First-principles data

In6S7 (space group P21/m) by AMSET without the carriers' screening of phonons (r²SCAN's bands fitted to HSE06's, with spin-orbit coupling) -> mobility of electrons at 600 K by AMSET 13 cm²/(V s), peak power factor with electrons at 600 K by AMSET 6.3 μW/(cm K²), Seebeck coefficient with 10¹⁹ electrons per cm³ at 600 K by AMSET -333 μV/K, peak figure of merit with electrons at 600 K for an assumed lattice 0.27, mobility of electrons at 600 K by AMSET along the second-best axis 11 cm²/(V s), rate at which polar phonons scatter electrons in the pure crystal at 600 K 278.2 per ps
3R-In2ZnS4 by AMSET without the carriers' screening of phonons (r²SCAN's bands fitted to HSE06's, with spin-orbit coupling) -> mobility of electrons at 600 K by AMSET 62 cm²/(V s), peak power factor with electrons at 600 K by AMSET 3.1 μW/(cm K²), Seebeck coefficient with 10¹⁹ electrons per cm³ at 600 K by AMSET -189 μV/K, peak figure of merit with electrons at 600 K for an assumed lattice 0.16, mobility of electrons at 600 K by AMSET along the second-best axis 62 cm²/(V s), rate at which polar phonons scatter electrons in the pure crystal at 600 K 118.4 per ps